First-principles data

r²SCAN+rVV10 run on monoclinic CdAg₂SiTe₃S (space group Cm), T = 300 K finished: phonon frequency at which cumulative κ_lat reaches 50% of the total = 19 cm⁻¹, phonon frequency at which cumulative κ_lat reaches 90% of the total = 74 cm⁻¹
DFT-r2SCAN run on tetragonal Ru₄NiSc₅ (space group P4/mmm) finished: CIELAB lightness L* = 69, a* value = -4, b* (CIELAB color) = 0.00, C* value in CIELAB color space = 4
DFT-r2SCAN run on cubic Cr₄GaCoS₈ (space group F-43m) finished: modulus of rigidity (G) = 44.1 GPa, Young's modulus E = 115 GPa, ν = 0.30, ρ = 4.00 g/cm3, hydrostatic bulk modulus = 95.0 GPa, universal elastic anisotropy index = 0.17
DFT-r2SCAN run on cubic Bi₃AgBa₄O₁₂ (space group Im-3m) finished: reflectance at 450 nm = 20 %, reflectance at 550 nm = 19 %, reflectance at 633 nm = 18 %, reflectance at 650 nm = 17 %